K₃Fe₂CoF₉ in P4/mmm / r²SCAN (remark: another spin order may be lower) / magnetic moment per formula unit: 5.2 μB
Cs₃Sc₄Se₈ in R3̄m / r2SCAN+rVV10 / magnetic moment per formula unit: 0.00 μB
MoBTe3 in P-3m1 / r2SCAN+D4 / magnetic moment per formula unit: 0.00 μB
VSn₃S₇Se in P3m1 / HSE03 (remark: another spin order may be lower) / magnetic moment per formula unit: 1.01 μB
NiV₂S₆ in C2/m / r2SCAN+rVV10 / magnetic moment per formula unit: 0.00 μB
Th₂AsON in P3m1 / r2SCAN+rVV10 / magnetic moment per formula unit: 0.00 μB
RbLiZnS₂ in I4̄m2 / r2SCAN+rVV10 / magnetic moment per formula unit: 0.00 μB
CsCoFeO4 in I-4 / r2SCAN+U+rVV10 / magnetic moment per formula unit: 0.00 μB
PaP2S6 in P42/m / r2SCAN+rVV10 / magnetic moment per formula unit: 1.00 μB
BaAg2SiTe4 in I222 / r²SCAN / magnetic moment per formula unit: 0.00 μB
HfZr₄N₄ in I4/m / PBEsol / magnetic moment per formula unit: 0.00 μB
HfOs in Cmcm / r²SCAN / magnetic moment per formula unit: 0.00 μB
Zn₅InTe₆ in R3m / MS2 / magnetic moment per formula unit: 0.00 μB
elpasolite CLYC / PBE / magnetic moment per formula unit: 0.00 μB
Fe₂PtCo in Pmmm / PBE (remark: another spin order may be lower) / magnetic moment per formula unit: 7.28 μB
Zr₃Sb in Cmcm / r²SCAN / magnetic moment per formula unit: 0.00 μB